Calculations on Li2Ca5MgSc4O11 (space group R3m, #160) with r²SCAN (remark: the magnetic order is undecided) yield a total magnetic moment per formula unit of 0.79 μB.
With r²SCAN, we obtain for CuZn2Mn9O16 (space group C2, #5) (remark: another spin order may be lower) a total magnetic moment per formula unit of 4.00 μB.
Calculations on Cu2Se3 (space group Fdd2, #43) with r²SCAN yield a total magnetic moment per formula unit of 0.00 μB.
With r2SCAN+rVV10, we obtain for KCu2Cl4 (space group Fddd, #70) a total magnetic moment per formula unit of 1.00 μB.
With r²SCAN, we obtain for Ba2BeO3 (space group Cmc21) a total magnetic moment per formula unit of 0.00 μB.
Calculations on K2AmF6 (space group Immm, #71) with r²SCAN yield a total magnetic moment per formula unit of 0.00 μB.
With r²SCAN, we obtain for Sr2Mg2Mn2Sn3 (space group I4mm, #107) a total magnetic moment per formula unit of 0.00 μB.
Calculations on Cu5S4 (space group P-3m1, #164) with r2SCAN+rVV10 yield a total magnetic moment per formula unit of 0.00 μB.
With LAK, we obtain for NbMoCo6 (space group P-6m2) (remark: doubtful) a total magnetic moment per formula unit of 3.93 μB.
With r2SCAN+rVV10, we obtain for La3GaO (space group C2/m, #12) a total magnetic moment per formula unit of 0.00 μB.
Calculations on Na4Hf3Be8 (space group R-3m) with r2SCAN+rVV10 yield a total magnetic moment per formula unit of 0.00 μB.
With LDA, we obtain for CoIn (space group Pm-3m) a total magnetic moment per formula unit of 0.17 μB.
With r²SCAN, we obtain for Ni9Pt7 (space group R-3m, #166) a total magnetic moment per formula unit of 9.64 μB.
Calculations on PdFeCu3Ni2 (space group P1, #1) with HSE (remark: another spin order may be lower) yield a total magnetic moment per formula unit of 5.12 μB.
With r²SCAN, we obtain for TiPt6Ge6 (space group P6/mmm, #191) (remark: another spin order may be lower) a total magnetic moment per formula unit of 1.22 μB.
With r²SCAN, we obtain for Mg2Pt2SbTe (space group P-4m2, #115) a total magnetic moment per formula unit of 0.00 μB.
Calculations on Ti2RhCu2Ge2Si2 (space group Cmcm) with r²SCAN yield a total magnetic moment per formula unit of 0.00 μB.
With r²SCAN, we obtain for GdPdAl2 (space group Cmcm, #63) a total magnetic moment per formula unit of 7.54 μB.
With r²SCAN, we obtain for Gd5Sc3O12 (space group P-1, #2) (remark: the magnetic order is undecided) a total magnetic moment per formula unit of 7.0 μB.
With r²SCAN, we obtain for RbHgCl3 (space group P4/mbm, #127) a total magnetic moment per formula unit of 0.00 μB.
With r2SCAN+U, we obtain for Y2CrO6 (space group I-42m, #121) a total magnetic moment per formula unit of 0.00 μB.
With HSEsol, we obtain for Tl24Mg3BeCl32 (space group Pm-3m, #221) a total magnetic moment per formula unit of 0.00 μB.
Calculations on double perovskite barium neodymium niobate with GGA-PBE (remark: 4f moments left out) yield a total magnetic moment per formula unit of 0.00 μB.
With r2SCAN+rVV10, we obtain for thorium(IV) nitride (Th3N4) (space group R-3m, #166) a total magnetic moment per formula unit of 0.00 μB.